Formula & Space group & Theory & Result \\
\hline
WCo3Al2 & P4/mmm & TM & unit cell volume (Z = 1) 70.24 Å³; volume per atom 11.71 Å³ \\
Cd4S3Te & P3m1 & PBEsol+D3 & cell volume 206.9 Å³; number of atoms in the cell 8; volume per atom 25.86 Å³ \\
NbIrCo intermetallic & Cmcm & GGA-PBEsol & cell volume (Z = 4) 163.5 Å³ \\
ZnAl2GeO6 & P-6m2 & MACE-MPA-0 (machine-learned potential) & unit cell volume 109.6 Å³; number of atoms in the cell 10 \\